DFT results

Crystal; Symmetry; Functional; Volume of the unit cell (12 atoms) [Å³]
Zn₂Ni₉Fe; P4/mmm; r2SCAN; 131.4